1. Mg14ZnVO16 (space group P4/mmm): r2SCAN+U maximum atomic magnetic moment μ<sub>max</sub> 2.19 μ_B, μ_0M_s 0.00 T, FM stabilisation energy against the most favourable competing order -41 meV per magnetic atom
2. MnCo<sub>4</sub>Al<sub>5</sub> (space group R-3m): r2SCAN maximum atomic magnetic moment μ<sub>max</sub> 3.12 μ_B, μ_0M_s 0.10 T, absolute DOS spin polarization at E<sub>F</sub> 38 %, FM stabilisation energy against the most favourable competing order 5 meV per magnetic atom
3. NaFeSnO4 (space group P21/c): r2SCAN+U maximum atomic magnetic moment μ<sub>max</sub> 3.99 μ_B, μ_0M_s 0.00 T, FM stabilisation energy against the most favourable competing order -52 meV per magnetic atom
4. Ti5Fe16Al4Si3 (space group Immm): r2SCAN (remark: the magnetic order is undecided) maximum atomic magnetic moment μ<sub>max</sub> 2.62 μ_B, μ_0M_s 0.00 T, absolute DOS spin polarization at E<sub>F</sub> 0.00 %, FM stabilisation energy against the most favourable competing order -1 meV per magnetic atom